Computed values

monoclinic SrP$_2$ (P2$_1$/c, no. 14), (0 0 1) face, half a layer of Sr termination above P, from the bulk band edges; r2SCAN; surface ionization energy: 3.7 eV
monoclinic C$_8$H$_{14}$N$_2$O$_9$Sr (C2/c, no. 15), (2 0 $\bar{1}$) face, 2 H (out of H$_2$O) termination above HO$_2$, from the bulk band edges; HSE06; surface ionization energy: 7.2 eV